Calculated properties

Calculations on Sr<sub>3</sub>Mg<sub>3</sub>N<sub>2</sub>Sb<sub>2</sub> (space group Fmmm, orthorhombic) with DFT-LDA yield a cell volume V of 839.0 Å³ and a number of atoms in the cell of 40.
With DFT (PBEsol), we obtain for NiZnGa<sub>2</sub> (space group P-3m1, trigonal) a conventional cell volume (Z = 1) of 61.94 Å³.
Calculations on Ni2PtAl3 (space group P3m1) with EAM (force field) (remark: doubtful: it relaxed to a cell whose proportions differ from the given one's by over 8%) yield a unit-cell volume of 85.54 Å³ and a number of atoms in the cell of 6.
With r2SCAN meta-GGA, we obtain for Ba<sub>3</sub>BiSnO<sub>4</sub> (space group P4/nmm, tetragonal) a cell volume (72 atoms) of 1554 Å³ and a volume per atom of 21.58 Å³.
Calculations on double perovskite strontium copper tellurate with r2SCAN meta-GGA yield a cell volume (Z = 2) of 250.4 Å³.
Calculations on In<sub>4</sub>P<sub>3</sub>As (space group R-3m, rhombohedral) with RPBE yield a unit cell volume (hexagonal axes, 24 atoms) of 551.1 Å³.
With r2SCAN+rVV10, we obtain for BeBr2 (space group Ibam) a volume of the unit cell of 314.0 Å³ and a number of atoms in the cell of 12.
Calculations on Rb<sub>2</sub>LiLuCl<sub>6</sub> (space group R-3m, rhombohedral) with r2SCAN meta-GGA yield a unit-cell volume (hexagonal axes) of 1639 Å³, a number of formula units Z of 6 and a volume per atom of 27.32 Å³.
With optB88-vdW, we obtain for B1 sodium iodide a unit-cell volume (Z = 4) of 267.4 Å³ and a volume per atom of 33.43 Å³.
Calculations on cobalt phosphosulfide (space group P2<sub>1</sub>/c, monoclinic) with r2SCAN+rVV10 yield a volume of the conventional unit cell (12 atoms) of 160.1 Å³.
Calculations on Cu2InGaS4 (space group I-42m) with r2SCAN meta-GGA yield a cell volume V of 317.3 Å³ and a number of formula units Z of 2.
Calculations on bismuth oxyselenide (space group I4/mmm, tetragonal) with r2SCAN+rVV10 yield a volume of the conventional unit cell (Z = 2) of 184.0 Å³.
With r2SCAN+rVV10, we obtain for LiAcSb2Te (space group P4/nmm) a volume of the conventional unit cell (10 atoms) of 288.5 Å³.
With HISS+SOC, we obtain for Fr<sub>4</sub>ZnAs<sub>2</sub> (space group R-3m, rhombohedral) a unit cell volume (hexagonal axes) of 1001 Å³, a number of formula units Z of 3 and a volume per atom of 47.65 Å³.
Calculations on Ta<sub>3</sub>MoRh<sub>2</sub>Co<sub>2</sub> (space group Fmm2, orthorhombic) with DFT (PBEsol) yield a conventional cell volume (32 atoms) of 456.8 Å³.
Calculations on HfZr<sub>3</sub>B<sub>4</sub> (space group Cm, monoclinic) with SG4 yield a cell volume V (16 atoms) of 209.0 Å³.
With SevenNet-0 (machine-learned potential), we obtain for CrVTiN3 (space group P3m1) (remark: not the ground state) a cell volume V (Z = 1) of 53.82 Å³.
Calculations on RbVWCl<sub>6</sub> (space group Cm, monoclinic) with r2SCAN+U+rVV10 yield a conventional cell volume of 520.6 Å³ and a number of atoms in the cell of 18.
Calculations on ZnSnPbCl<sub>6</sub> (space group P312, trigonal) with r2SCAN meta-GGA yield a unit cell volume (Z = 1) of 239.5 Å³.
Calculations on HfZr<sub>2</sub>TiO<sub>8</sub> (space group I-42m, tetragonal) with SevenNet-0+D3(BJ) (machine-learned potential) yield a conventional cell volume (24 atoms) of 265.1 Å³.
Calculations on rock-salt ZnO (space group Fm-3m) with DFT-LDA yield a unit cell volume (Z = 4) of 75.44 Å³ and a volume per atom of 9.430 Å³.
Calculations on Mo<sub>5</sub>Ge<sub>3</sub> (space group I4/mcm, tetragonal) with r2SCAN meta-GGA yield a unit cell volume (Z = 4) of 480.8 Å³ and a volume per atom of 15.03 Å³.
With r2SCAN meta-GGA, we obtain for Sc<sub>8</sub>ZnGa<sub>2</sub> (space group C2/m, monoclinic) a conventional cell volume (Z = 2) of 475.6 Å³ and a volume per atom of 21.62 Å³.
Calculations on silver trifluoride (space group R-3c, rhombohedral) with r2SCAN meta-GGA (remark: doubtful) yield a cell volume V (hexagonal axes) of 398.9 Å³ and a number of formula units Z of 6.
With PET-MAD-S 1.6 (machine-learned potential), we obtain for YRuGe<sub>3</sub> (space group I4mm, tetragonal) a unit cell volume (Z = 2) of 189.0 Å³.
Calculations on AuGa<sub>2</sub> (space group Fm-3m, cubic) with r2SCAN meta-GGA yield a unit cell volume of 227.2 Å³ and a number of atoms in the cell of 12.
Calculations on Bi3SbS6 (space group Pmc21) with r2SCAN+rVV10 yield a volume of the unit cell (20 atoms) of 499.0 Å³ and a volume per atom of 24.95 Å³.
With MACE-MPA-0 (machine-learned potential), we obtain for KLaSn<sub>2</sub>O<sub>6</sub> (space group P4/mmm, tetragonal) a unit cell volume of 138.2 Å³ and a number of atoms in the cell of 10.
Calculations on GeBiSbTe4 (space group I-4m2) with DFT (PBEsol) yield a cell volume V of 438.0 Å³ and a number of formula units Z of 2.
With MACE-MPA-0+D3(BJ) (machine-learned potential), we obtain for lead metastannate (space group P4mm, tetragonal) a unit cell volume (5 atoms) of 69.84 Å³.
Calculations on Rb<sub>4</sub>IrO<sub>4</sub> (space group C2/m, monoclinic) with r2SCAN meta-GGA yield a unit cell volume (18 atoms) of 385.9 Å³.
Calculations on RuIrAgCu (space group P3m1, trigonal) with DFT (PBEsol) yield a cell volume V of 55.91 Å³ and a number of atoms in the cell of 4.